| Compound | Space group | Functional | Remark | Result |
|---|---|---|---|---|
| potassium ruthenium sulfide (K2RuS2) | Immm | r²SCAN | - | average volume per atom 24.8 Å3/atom |
| MnSbS2Cl | Pnma | HSE | - | calculated lowest direct bandgap 2.67 eV; calculated E_gap with SO coupling 2.45 eV |
| NaMnCl3 | R-3 | r2SCAN+U+rVV10 | the magnetic order is undecided | net spin moment 0.00 μB/atom |
| sodium indium bromide (NaInBr2) | R-3m | DD-r2SCANH with spin-orbit coupling | - | calculated energy band gap 3.66 eV |